Calculations on C15H14O4 (P-1) with r2SCAN+rVV10 yield a cell volume (Z = 2) of 617.1 Å³.
With r²SCAN, we obtain for VIr2Te6 (C2/m, #12) a conventional cell volume of 450.9 Å³ and a number of atoms in the cell of 18.
Calculations on HfZrSn2S8 (I-4m2) with PET-MAD-S 1.6 (machine-learned potential) yield a volume of the conventional unit cell of 570.1 Å³ and a number of atoms in the cell of 24.
With PET-OMat-S (machine-learned potential), we obtain for Fe4Co3Pt (P4/mmm) a cell volume V of 97.66 Å³ and a number of formula units Z of 1.
Calculations on α-GaAsO4 with r2SCAN0 yield a cell volume V (Z = 3) of 247.0 Å³.
Calculations on Cu2FeO3 (Pc) with PBE+U yield a cell volume of 260.6 Å³ and a number of formula units Z of 4.
Calculations on Nb2CuTl3Se12 (P21/c, #14) with GGA-PBE (remark: it relaxed far from the starting structure) yield a volume of the conventional unit cell (72 atoms) of 2101 Å³.
Calculations on MoNb2ZrS8 (P3m1, #156) with r2SCAN+D3(BJ) yield a unit cell volume of 237.3 Å³ and a number of atoms in the cell of 12.
Calculations on BiIn3Pd12 (P4/mmm, #123) with r²SCAN yield a unit cell volume of 260.5 Å³ and a number of atoms in the cell of 16.
Calculations on GaScGe (Cmcm, #63) with r²SCAN yield a unit cell volume (Z = 8) of 442.8 Å³ and a volume per atom of 18.45 Å³.
Calculations on Ti4Si3Ge (Fmmm) with GGA-PBE yield a unit cell volume of 480.3 Å³ and a number of formula units Z of 4.
With PET-MAD-S 1.6 (machine-learned potential), we obtain for InPtCu2 (I4/mmm, #139) a cell volume V (8 atoms) of 117.0 Å³ and a volume per atom of 14.62 Å³.
With DFT-LDA, we obtain for Nb5TaS6 (P-31m, #162) a conventional cell volume of 177.1 Å³ and a number of formula units Z of 1.
With GGA-PBEsol, we obtain for AlB2P3 (P3m1, #156) a volume of the unit cell (Z = 1) of 85.45 Å³ and a volume per atom of 14.24 Å³.
Calculations on GaAlP2 (P3m1) with PBE+D3(BJ) yield a volume of the unit cell of 162.6 Å³, a number of atoms in the cell of 8 and a volume per atom of 20.33 Å³.
With r²SCAN, we obtain for Ir3NiHf8 (C222, #21) a conventional cell volume (Z = 2) of 464.6 Å³.
Calculations on PbCsBrCl2 (P4/mmm, #123) with MACE-MPA-0 (machine-learned potential) yield a cell volume of 199.3 Å³ and a number of atoms in the cell of 5.
Calculations on MoNaCs2F6 (Fm-3m, #225) with DFT-LDA yield a cell volume V of 633.2 Å³ and a number of formula units Z of 4.
Calculations on Sr2NaC6S2 (R3m, #160) with r²SCAN yield a unit cell volume (hexagonal axes) of 547.5 Å³, a number of formula units Z of 3 and a volume per atom of 16.59 Å³.
With rVV10, we obtain for Sn2VTiS8 (P2/m, #10) a unit-cell volume of 255.7 Å³ and a number of formula units Z of 1.
With r²SCAN, we obtain for AgNaAs2Se4 (Pc, #7) a cell volume (16 atoms) of 408.5 Å³ and a volume per atom of 25.53 Å³.
With MACE-MPA-0 (machine-learned potential), we obtain for Ti3CaBa2O9 (Amm2, #38) a cell volume V of 387.6 Å³, a number of atoms in the cell of 30 and a volume per atom of 12.92 Å³.
With GGA-PBE, we obtain for Ni6Si2B (P-62m) a cell volume V (9 atoms) of 93.06 Å³ and a volume per atom of 10.34 Å³.
Calculations on VNbRu2O8 (Immm, #71) with SevenNet-0 (machine-learned potential) yield a unit cell volume (24 atoms) of 269.2 Å³.
Calculations on Cu7Au (Fm-3m, #225) with HSE yield a cell volume V (32 atoms) of 409.1 Å³.
With HSE, we obtain for InNaAsH (P63mc, #186) a cell volume (Z = 2) of 172.2 Å³ and a volume per atom of 21.53 Å³.
With r²SCAN, we obtain for Cm2Tl3Pb3 (Pmmm) a volume of the unit cell of 225.4 Å³ and a number of atoms in the cell of 8.
Calculations on Au6Ca2Ge3 (P-62m, #189) with r²SCAN yield a unit-cell volume (11 atoms) of 227.8 Å³.
Calculations on CuY2Ge3 (Fmmm, #69) with r²SCAN yield a unit cell volume (Z = 8) of 952.3 Å³ and a volume per atom of 19.84 Å³.
With HISS, we obtain for famatinite-type Cu3SbSe4 a conventional cell volume of 363.0 Å³, a number of formula units Z of 2 and a volume per atom of 22.69 Å³.
With MACE-MPA-0 (machine-learned potential), we obtain for PtO (P63mc) a volume of the unit cell (Z = 2) of 51.16 Å³ and a volume per atom of 12.79 Å³.
Calculations on SiGe3 (P-6m2, #187) with PET-OMat-S (machine-learned potential) yield a volume of the conventional unit cell of 183.3 Å³ and a number of formula units Z of 2.